hybrid DFT (HSE06) predicts that C4 Si4 Sn1 Ta1 (P3m1) has a unit cell volume (10 atoms) of 128.1 Å³.

DFT (PBEsol) predicts that Au6 Cs4 S5 (P31m) has a volume of the conventional unit cell (Z = 1) of 480.5 Å³.

MACE-MPA-0 (machine-learned potential) predicts that D022 tantalum trialuminide has a conventional cell volume of 122.3 Å³ and a number of formula units Z of 2.

hybrid DFT (HSE06) gives Al2 C2 Nb3 W1 (P3m1) a conventional cell volume (8 atoms) of 112.4 Å³.